DFT results

orthorhombic MgB4 (magnesium tetraboride) (Pnma) by r²SCAN → ∂P_a/∂T at constant strain at 300 K 1.6 MPa/K, thermal pressure slope ∂P_th/∂T along b at 300 K 3.2 MPa/K, thermal pressure coefficient along the c axis at 300 K 4.5 MPa/K
Ba3CaRu2O9 (P-3m1) by r²SCAN → ∂P_a/∂T at constant strain at 300 K 4.0 MPa/K, thermal pressure slope ∂P_th/∂T along b at 300 K 4.0 MPa/K, thermal pressure coefficient along the c axis at 300 K 3.8 MPa/K
beta-silicon nitride by r²SCAN → ∂P_a/∂T at constant strain at 300 K 0.77 MPa/K, thermal pressure slope ∂P_th/∂T along b at 300 K 0.77 MPa/K, thermal pressure coefficient along the c axis at 300 K 1.0 MPa/K
rutile iridium oxide by r²SCAN → ∂P_a/∂T at constant strain at 300 K 2.8 MPa/K, thermal pressure slope ∂P_th/∂T along b at 300 K 2.8 MPa/K, thermal pressure coefficient along the c axis at 300 K 3.0 MPa/K
rhombohedral ordered Zr0.5Ti0.5N (R-3m) by r²SCAN → ∂P_a/∂T at constant strain at 300 K 5.8 MPa/K, thermal pressure slope ∂P_th/∂T along b at 300 K 5.8 MPa/K, thermal pressure coefficient along the c axis at 300 K 5.9 MPa/K
orthorhombic Ca2CuO3 (dicalcium cuprate) (Immm) by r²SCAN → ∂P_a/∂T at constant strain at 300 K 4.4 MPa/K, thermal pressure slope ∂P_th/∂T along b at 300 K 4.3 MPa/K, thermal pressure coefficient along the c axis at 300 K 4.5 MPa/K